CoPt2Nb [P4/mmm] | PBEsol | unit-cell volume (Z = 1) 56.78 Å³
PdNi3GeSi [P3m1] | PET-OMat-S (machine-learned potential) | unit-cell volume (Z = 1) 73.93 Å³
Pd3Hf [Pm-3m] | PBEsol | unit-cell volume 61.93 Å³ | number of formula units Z 1
Cu16Ga7SnB8PS31 [P1] | r²SCANh | unit-cell volume (Z = 1) 1052 Å³
FeLa2 [Pnma] | r2SCAN | unit-cell volume (12 atoms) 338.5 Å³
Mg2La2Sb2As [I4/mmm] | LDA | unit-cell volume (14 atoms) 384.3 Å³
Cd2OSe [I-42d] | PBEsol | unit-cell volume (Z = 4) 341.7 Å³
Ga5ZnTi4 [P4/m] | r2SCAN | unit-cell volume (10 atoms) 154.3 Å³
Mg2GeO4 [Imma] | HSE06 | unit-cell volume 288.4 Å³ | number of formula units Z 4 | volume per atom 10.30 Å³
Ir3Se2I5 [P-1] | r²SCAN+D4 | unit-cell volume (20 atoms) 577.4 Å³
Mg2CaEu3 [P4/mmm] | r2SCAN | unit-cell volume (6 atoms) 221.2 Å³
wurtzite CdS [P63mc] | PBE | unit-cell volume 104.1 Å³ | number of atoms in the cell 4
orthorhombic MgSiN2 [Pna21] | MACE-MPA-0 (machine-learned potential) | unit-cell volume (16 atoms) 173.8 Å³
GaLiO2 [Pna21] | SevenNet-0 (machine-learned potential) | unit-cell volume 179.7 Å³ | number of formula units Z 4
ScVO8Se2 [P21/c] | r2SCAN | unit-cell volume 703.7 Å³ | number of atoms in the cell 48
FeGa3 [P42/mnm] | r²SCAN+rVV10 | unit-cell volume (16 atoms) 245.9 Å³ | volume per atom 15.37 Å³